DFT results

Crystal; Space group; System; experiment; Theory; Remark; Result
osmium digermanide (OsGe2); C2/m; -; density 11.9 g/cm³ (monoclinic, X-ray density); DFT-r2SCAN; -; "energy above the hull (EAH) 0.0 meV/atom; cohesive energy Ec 5.35 eV/atom; DOS at the Fermi level 0.09 per eV per atom; bare Sommerfeld coefficient 0.63 mJ/(mol K²); density 11.83 g cm⁻³; formation enthalpy with spin-orbit coupling -0.040 eV/atom"
IrRh3Co4Al8; P4/mmm; -; -; PBEsol+DMFT; -; Sommerfeld coefficient 21.28 mJ/(mol K²)
non-crystalline Mo50Nb32Ni18 (at.%); -; -; -; DFT-r2SCAN; "a learned potential made the glass; some cells are partly ordered"; "S_vib(300 K) 4.03 k_B per atom; ZPE 30.9 meV/atom"
P9Se91 glass (at.%); -; -; -; r2SCAN+rVV10; a learned potential made the glass; "S_vib(300 K) 5.17 k_B per atom; ZPE 26.7 meV/atom"
CrW2Se2S4; R3m; -; -; r2SCAN+rVV10; -; "vibrational entropy S_vib at T = 50 K 17.1 J/(mol K); vibrational entropy S_vib at T = 100 K 60.3 J/(mol K); vibrational entropy S_vib at T = 200 K 152.1 J/(mol K); vibrational entropy S_vib at T = 298 K 225.0 J/(mol K); vibrational entropy S_vib at T = 600 K 370.8 J/(mol K); vibrational entropy S_vib at T = 1000 K 482.4 J/(mol K)"
BaSr3In4; P4/mmm; -; -; DFT-r2SCAN; -; "energy above the hull (EAH) 35 meV/atom; cohesive energy Ec 2.66 eV/atom; DOS at the Fermi level 0.46 per eV per atom; bare Sommerfeld coefficient 8.64 mJ/(mol K²); density 5.13 g cm⁻³"
calcium copper vanadium oxide (Ca3Cu2V3O12); I4_1/acd; -; -; r2SCAN+U; -; "energy above the hull (EAH) 16 meV/atom; DOS at the Fermi level 0.23 per eV per atom; bare Sommerfeld coefficient 10.6 mJ/(mol K²); density 4.10 g cm⁻³"
intermetallic TaPtCu4; F-43m; -; -; DFT-r2SCAN; -; "energy above the hull (EAH) 32 meV/atom; cohesive energy Ec 5.07 eV/atom; DOS at the Fermi level 0.57 per eV per atom; bare Sommerfeld coefficient 8.10 mJ/(mol K²); density 13.67 g cm⁻³; formation enthalpy with spin-orbit coupling -0.198 eV/atom"
intermetallic TaTiW4; C2/m; -; -; PBEsol+DMFT; -; Sommerfeld coefficient 9.504 mJ/(mol K²)
PdPtGe; P4/nmm; -; -; PBEsol+DMFT; -; Sommerfeld coefficient 1.029 mJ/(mol K²)
intermetallic ZrW2; Fd-3m; -; -; DFT-r2SCAN; -; "heat capacity at 50 K and constant volume 18.9 J/(mol K); heat capacity at 100 K and constant volume 48.9 J/(mol K); heat capacity at 200 K and constant volume 66.6 J/(mol K); heat capacity at 298 K and constant volume 71.1 J/(mol K); heat capacity at 600 K and constant volume 73.8 J/(mol K); heat capacity at 1000 K and constant volume 74.4 J/(mol K)"
intermetallic CrRuPt2; P4/mmm; -; -; DFT-r2SCAN; -; "energy above the hull (EAH) 126 meV/atom; cohesive energy Ec 5.47 eV/atom; DOS at the Fermi level 1.02 per eV per atom; bare Sommerfeld coefficient 9.60 mJ/(mol K²); density 15.79 g cm⁻³; formation enthalpy with spin-orbit coupling -0.183 eV/atom"
Co2TiAl; P4/mmm; -; -; PBEsol+DMFT; -; Sommerfeld coefficient 15.312 mJ/(mol K²)
B2 VRu; Pm-3m; at 4 GPa; -; PBEsol+DMFT; -; Sommerfeld coefficient 9.668 mJ/(mol K²)
ordered W0.5Mo0.5Rh2; C2/m; -; -; DFT-r2SCAN; -; "energy above the hull (EAH) 81 meV/atom; cohesive energy Ec 6.07 eV/atom; DOS at the Fermi level 1.01 per eV per atom; bare Sommerfeld coefficient 7.14 mJ/(mol K²); density 13.39 g cm⁻³; formation enthalpy with spin-orbit coupling -0.174 eV/atom"
germanium(II) sulfide (GeS); Cmcm; -; GeS (orthorhombic, Pnma): standard entropy 71 J/(mol K); r2SCAN+rVV10, harmonic; -; "upper-to-lower edge frequency ratio of the lowest phonon band gap (r2SCAN, 1 if no gap) 1.17; E_ZPE (r2SCAN) 40.2 meV/atom; vibrational contribution to the entropy at 298 K using the r²SCAN functional 63.2 J/(mol K)"
intermetallic RuAl3; Pm-3n; -; -; PET-OMAD-S (machine-learned potential); -; "lowest optical phonon frequency at Γ (imaginary shown as negative) 131.3 cm-1; orientation-averaged linear thermal expansion coefficient αL(300 K) 12.16 ppm/K; mode-averaged Grüneisen parameter at room temperature 2.052; Cp at room temperature 90.24 J/(mol K); entropy at 298.15 K 104.36 J/(mol K)"
Ti2CAs; R-3m; -; -; PBEsol+DMFT; -; Sommerfeld coefficient 6.508 mJ/(mol K²)
barium iridium oxide (Ba3Ir2O9); P6_3/mmc; -; -; a learned potential, harmonic, on a structure that the potential relaxed and DFT didn't; -; "ω_upper/ω_lower of the lowest phonon gap (MLIP, 1 if none) 1.03; zero-point vibrational energy (ZPVE) from a machine-learning interatomic potential 58.3 meV/atom; S_vib (298 K, MLIP) 340 J/(mol K)"
BaAg2SiS4; I222; -; -; DFT-r2SCAN; -; "vibrational entropy S_vib at T = 50 K 54.4 J/(mol K); vibrational entropy S_vib at T = 100 K 121.6 J/(mol K); vibrational entropy S_vib at T = 200 K 220.0 J/(mol K); vibrational entropy S_vib at T = 298 K 288.8 J/(mol K); vibrational entropy S_vib at T = 600 K 420.8 J/(mol K); vibrational entropy S_vib at T = 1000 K 520.8 J/(mol K)"
manganese palladium platinum arsenide (MnPdPt4As); P4/mmm; -; -; DFT-r2SCAN; -; "energy above the hull (EAH) 17 meV/atom; cohesive energy Ec 5.14 eV/atom; DOS at the Fermi level 0.32 per eV per atom; bare Sommerfeld coefficient 5.25 mJ/(mol K²); density 15.32 g cm⁻³; formation enthalpy with spin-orbit coupling -0.405 eV/atom"
dysprosium copper antimonide (DyCuSb2); P4/nmm; -; -; DFT-r2SCAN; 4f levels left out; "energy above the hull (EAH) 0.0 meV/atom; DOS at the Fermi level 0.30 per eV per atom; bare Sommerfeld coefficient 2.80 mJ/(mol K²); density 8.60 g cm⁻³; formation enthalpy with spin-orbit coupling -0.701 eV/atom"
PtTiTe3S; P3m1; in the PtPdTe3S lattice; -; PBEsol+DMFT; -; Sommerfeld coefficient 16.380 mJ/(mol K²)
Ca3Cu2O4Br2; I4/mmm; -; -; PBEsol+DMFT; -; Sommerfeld coefficient 19.40 mJ/(mol K²)
holmium chromium carbide (Ho2Cr2C3); C2/m; -; -; DFT-r2SCAN; -; "energy above the hull (EAH) 0.0 meV/atom; DOS at the Fermi level 0.39 per eV per atom; bare Sommerfeld coefficient 6.37 mJ/(mol K²); density 8.42 g cm⁻³; non-4f contribution to the total magnetic moment 0.00 μB per formula unit"
Ni8Co3Sn(PO4)8; P1; -; -; a learned potential, harmonic, on a structure that the potential relaxed and DFT didn't; -; "ω_upper/ω_lower of the lowest phonon gap (MLIP, 1 if none) 1.05; zero-point vibrational energy (ZPVE) from a machine-learning interatomic potential 87.4 meV/atom; S_vib (298 K, MLIP) 858 J/(mol K)"
La9B3C6I5; Pmmn; -; -; DFT-r2SCAN; -; "energy above the hull (EAH) 0.0 meV/atom; cohesive energy Ec 5.56 eV/atom; DOS at the Fermi level 0.43 per eV per atom; bare Sommerfeld coefficient 23.5 mJ/(mol K²); density 5.90 g cm⁻³; formation enthalpy with spin-orbit coupling -0.953 eV/atom"
ordered Zr0.5Ti0.5Te2; P2/m; -2.4% equibiaxial strain in (100); -; PBEsol+DMFT; -; Sommerfeld coefficient 2.880 mJ/(mol K²)
intermetallic LaPd5; P6/mmm; -; -; DFT-r2SCAN; -; "heat capacity at 50 K and constant volume 68.4 J/(mol K); heat capacity at 100 K and constant volume 114.0 J/(mol K); heat capacity at 200 K and constant volume 138.6 J/(mol K); heat capacity at 298 K and constant volume 144.6 J/(mol K); heat capacity at 600 K and constant volume 148.2 J/(mol K); heat capacity at 1000 K and constant volume 149.4 J/(mol K)"
triclinic bismuth orthotantalate (BiTaO4); -; -; BiTaO4 (phase not stated): standard entropy 149.1 J/(mol K) (298.15 K, low-temperature heat capacity); DFT-r2SCAN; -; "vibrational entropy S_vib at T = 50 K 15.6 J/(mol K); vibrational entropy S_vib at T = 100 K 44.4 J/(mol K); vibrational entropy S_vib at T = 200 K 99.0 J/(mol K); vibrational entropy S_vib at T = 298 K 142.8 J/(mol K); vibrational entropy S_vib at T = 600 K 234.0 J/(mol K); vibrational entropy S_vib at T = 1000 K 307.2 J/(mol K)"
barium gadolinium oxide (Ba3Gd2O7); I4/mmm; -; -; DFT-r2SCAN; -; "energy above the hull (EAH) 100 meV/atom; cohesive energy Ec 5.75 eV/atom; DOS at the Fermi level 0.12 per eV per atom; bare Sommerfeld coefficient 3.2 mJ/(mol K²); density 6.52 g cm⁻³"
intermetallic V5Mo7(100); C2/m; 6.5 Å thick film; -; PBEsol+DMFT; -; Sommerfeld coefficient 45.44 mJ/(mol K²)